Computed values

Task: estimate the DFT (PBE) result for Ca2MgGe2 (space group P4/mbm, tetragonal).
Answer: E_form -0.54 eV per atom

Q: What does DFT (r2SCAN) give for LaPtGeSi2 (space group P4/nmm, tetragonal)?
A: The E_form is -0.76 eV per atom.

Task: estimate the DFT (r2SCAN) result for CsYO2 (space group P63mc, hexagonal).
Answer: E_form -2.86 eV per atom

Task: estimate the r²SCAN+D4 result for SeOBr2 (space group P21, monoclinic).
Answer: E_form -0.35 eV per atom
Experimentally, SeOBr2 (phase not stated) has a formation enthalpy of -140 kJ/mol (298.15 K).

Task: estimate the hybrid DFT (HSE06) result for zincblende MnS.
Answer: E_form -1.21 eV per atom
As measured, it has a formation enthalpy of -47.6 kcal/mol, or -1.03 eV/atom (β, sphalerite, 298 K).

Task: estimate the DFT (r2SCAN) result for ZrRuSi3 (space group I4mm, tetragonal).
Answer: E_form -0.49 eV per atom

Q: What does hybrid DFT (HSE06) give for rock-salt RbF (space group Fm-3m)?
A: The E_form is -2.73 eV per atom.
Measurements on RbF (Fm-3m) find a formation enthalpy of -553.1 kJ/mol (298 K).

Q: What does r²SCAN+rVV10 give for Hg2As3F (space group C2/c)?
A: The E_form is -0.42 eV per atom.

Task: estimate the r²SCAN+rVV10 result for TlHgCl3 (space group Pnma, orthorhombic).
Answer: E_form -1.02 eV per atom

Task: estimate the DFT (r2SCAN) result for CsCuF4 (space group P4/nmm).
Answer: E_form -2.16 eV per atom

Task: estimate the DFT (r2SCAN) result for Ca2Y5As5 (space group I4/mmm, tetragonal).
Answer: E_form -1.49 eV per atom

Q: What does r²SCAN+rVV10 give for SiB3N3H4 (space group P21/c, monoclinic)?
A: The E_form is -0.76 eV per atom.

Q: What does r²SCAN+U give for ilmenite-type ZnMnO3?
A: The E_form is -1.82 eV per atom.

Task: estimate the DFT (PBEsol) result for NdIr3B2 (space group P6/mmm, hexagonal).
Answer: E_form -0.64 eV per atom

Q: What does DFT (PBE) give for WSi3C4 (space group P-43m, cubic)?
A: The E_form is 0.25 eV per atom.

Task: estimate the DFT (r2SCAN) result for NaCuSe (space group P63/mmc, hexagonal).
Answer: E_form -0.74 eV per atom

Q: What does r²SCAN+rVV10 give for TlFe2S3 (space group Cmcm) (no spin)?
A: The E_form is -0.31 eV per atom.

Q: What does DFT (r2SCAN) give for Cs2AgCeBr6 (space group Fm-3m, cubic)?
A: The E_form is -1.83 eV per atom.

Q: What does DFT (PBE) give for NdMo2SiC (space group Cmcm, orthorhombic)?
A: The E_form is -0.38 eV per atom.

Task: estimate the r²SCAN+D4 result for β-SbBr3.
Answer: E_form -0.66 eV per atom
As measured, SbBr3 (orthorhombic) has a formation enthalpy of -259.4 kJ/mol, or -0.6721 eV/atom (298 K).

Task: estimate the DFT (r2SCAN) result for Pd3AuH (space group Pm-3m, cubic).
Answer: E_form -0.09 eV per atom

Q: What does DFT (r2SCAN) give for Nb3Ir (space group Pm-3n, cubic)?
A: The E_form is -0.49 eV per atom.

Task: estimate the DFT (PBEsol) result for WRuGe2 (space group Fm-3m, cubic).
Answer: E_form 0.13 eV per atom

Q: What does r²SCAN+rVV10 give for K2PdH5 (space group P4/mmm, tetragonal)?
A: The E_form is -0.29 eV per atom.